## Sb2Se2S (space group R-3m), (0001) slab, top layer Se, then Sb
r2SCAN+rVV10 results
cleavage energy E_cl: 20.1 meV Å⁻²
directionally averaged tensile surface stress: 0.1 N/m

## beryllium hypophosphite (Be(H2PO2)2) (space group P41212), (001) slab, top layer H, then P
r2SCAN+rVV10 results
cleavage energy E_cl: 21.4 meV Å⁻²
directionally averaged tensile surface stress: 0.2 N/m